Calculated properties

Calculations on antiperovskite Sc3BPb with PET-OMAD-S (machine-learned potential) yield a formation energy of -0.6 eV per atom.